Calculations on MoFe2Pt5 (#55) with r2SCAN yield a magnitude of the spin contribution to the molybdenum magnetic moment in the presence of SOC of 0.73 Bohr magnetons and a magnitude of the spin contribution to the iron magnetic moment in the presence of SOC of 3.36 Bohr magnetons.

With r2SCAN, we obtain for Na8CmSi6O18 (#166) an abs(ms) on Cm (SOC) of 5.44 Bohr magnetons and a total spin magnetization with SOC of 5.81 μB per formula unit.

With r2SCAN, we obtain for Fe2PtAl (#216) a magnitude of the spin contribution to the platinum magnetic moment in the presence of SOC of 0.26 Bohr magnetons and a total spin magnetization with SOC of 5.36 μB per formula unit.

Calculations on Y2TiTaSi2 (P-4m2) with r2SCAN yield a magnitude of the spin contribution to the yttrium magnetic moment in the presence of SOC of 0.16 Bohr magnetons.

With r2SCAN, we obtain for Co2NiPt (#51) a magnitude of the spin contribution to the cobalt magnetic moment in the presence of SOC of 2.05 Bohr magnetons, a magnitude of the spin contribution to the nickel magnetic moment in the presence of SOC of 0.79 Bohr magnetons, a magnitude of the spin contribution to the platinum magnetic moment in the presence of SOC of 0.37 Bohr magnetons and a total spin magnetization with SOC of 4.95 μB per formula unit.

With r2SCAN, we obtain for Yb2MnH6 (#225) a magnitude of the spin contribution to the ytterbium magnetic moment in the presence of SOC of 0.35 Bohr magnetons and a total spin magnetization with SOC of 0.73 μB per formula unit.

With r2SCAN, we obtain for Fe2NiIr6 (#136) a magnitude of the spin contribution to the iron magnetic moment in the presence of SOC of 3.08 Bohr magnetons and a magnitude of the spin contribution to the nickel magnetic moment in the presence of SOC of 0.70 Bohr magnetons.

With r2SCAN, we obtain for Ta4Cr2C3As3 (#15) a magnitude of the spin contribution to the chromium magnetic moment in the presence of SOC of 2.31 Bohr magnetons and a total spin magnetization with SOC of 4.59 μB per formula unit.

Calculations on Na3Ca2EuBiSb2 (#38) with r2SCAN+rVV10 yield a magnitude of the spin contribution to the europium magnetic moment in the presence of SOC of 6.93 Bohr magnetons and a total spin magnetization with SOC of 6.98 μB per formula unit.

With r2SCAN, we obtain for HfTi2As (Cmcm) a magnitude of the spin contribution to the titanium magnetic moment in the presence of SOC of 0.15 Bohr magnetons.

With r2SCAN+U, we obtain for Rb3Li2UCl9 (P-3m1) a magnitude of the spin contribution to the uranium magnetic moment in the presence of SOC of 1.77 Bohr magnetons and a total spin magnetization with SOC of 1.90 μB per formula unit.

With r2SCAN, we obtain for PdIr2F9 (P321) a magnitude of the spin contribution to the palladium magnetic moment in the presence of SOC of 1.31 Bohr magnetons and a total spin magnetization with SOC of 1.96 μB per formula unit.

Calculations on Cs2Ce2PuSe6 (#12) with r2SCAN+rVV10 yield a magnitude of the spin contribution to the cerium magnetic moment in the presence of SOC of 0.75 Bohr magnetons and a magnitude of the spin contribution to the plutonium magnetic moment in the presence of SOC of 4.36 Bohr magnetons.

With r2SCAN+U, we obtain for Cs2USeBr5 (I4mm) a magnitude of the spin contribution to the uranium magnetic moment in the presence of SOC of 1.19 Bohr magnetons and a magnitude of the spin contribution to the selenium magnetic moment in the presence of SOC of 0.12 Bohr magnetons.

With r2SCAN+U+rVV10, we obtain for CdFe2I8 (#12) a magnitude of the spin contribution to the iron magnetic moment in the presence of SOC of 3.78 Bohr magnetons.

Calculations on V2WMn3 (#123) with r2SCAN yield a magnitude of the spin contribution to the vanadium magnetic moment in the presence of SOC of 1.86 Bohr magnetons, a magnitude of the spin contribution to the tungsten magnetic moment in the presence of SOC of 0.59 Bohr magnetons and a total spin magnetization with SOC of 2.11 μB per formula unit.

Calculations on Hf5Co4In (#123) with r2SCAN yield a magnitude of the spin contribution to the cobalt magnetic moment in the presence of SOC of 1.46 Bohr magnetons.

With r2SCAN, we obtain for Ni3Pt (I4/mmm) a magnitude of the spin contribution to the nickel magnetic moment in the presence of SOC of 0.86 Bohr magnetons, a magnitude of the spin contribution to the platinum magnetic moment in the presence of SOC of 0.34 Bohr magnetons and a total spin magnetization with SOC of 2.69 μB per formula unit.

With r2SCAN+rVV10, we obtain for LiCuUTe3 (#11) a magnitude of the spin contribution to the uranium magnetic moment in the presence of SOC of 2.08 Bohr magnetons.

With r2SCAN+U, we obtain for Ra4CaMn2MoO12 (#160) a magnitude of the spin contribution to the manganese magnetic moment in the presence of SOC of 2.52 Bohr magnetons.

With r2SCAN, we obtain for Ni3Pt2 (#43) a magnitude of the spin contribution to the nickel magnetic moment in the presence of SOC of 0.87 Bohr magnetons, a magnitude of the spin contribution to the platinum magnetic moment in the presence of SOC of 0.34 Bohr magnetons and a total spin magnetization with SOC of 3.08 μB per formula unit.

With r2SCAN, we obtain for MnCu3Au2 (#70) a magnitude of the spin contribution to the manganese magnetic moment in the presence of SOC of 4.08 Bohr magnetons.

With r2SCAN+U+rVV10, we obtain for HgVBr2 (#13) a magnitude of the spin contribution to the vanadium magnetic moment in the presence of SOC of 2.55 Bohr magnetons.

With r2SCAN, we obtain for Sr2ScUS6 (#14) a magnitude of the spin contribution to the uranium magnetic moment in the presence of SOC of 1.07 Bohr magnetons.